DFT results

When La2Rh4SbAs3 [P-4m2, #115] is calculated with r2SCAN, the electrons per atom (filled shells, As 4p) is 3.4 and the band centre from the Fermi level (filled shells, As 4p) is -4.20 eV. When cotunnite-type SnCl2 is calculated with r2SCAN+rVV10, the rms displacement at 298 K (Sn, a) is 0.206 Å, the rms displacement at 298 K (Sn, b) is 0.199 Å, the rms displacement at 298 K (Sn, c) is 0.160 Å, the rms displacement at 298 K (Cl, a) is 0.158 Å, the rms displacement at 298 K (Cl, b) is 0.171 Å and the rms displacement at 298 K (Cl, c) is 0.163 Å. When MgLi2SiTe4 [I-42m] (+2% uniaxial strain along [100], other dimensions held) is calculated with r2SCAN0, the theoretical band gap is 3.08 eV. When C13H12N2O [P-1, #2] is calculated with r2SCAN+rVV10, the mean Bader basin volume (C) is 9.9 Å³, the mean Bader basin volume (H) is 6.0 Å³, the mean Bader basin volume (O) is 17.0 Å³ and the mean Bader basin volume (N) is 14.0 Å³.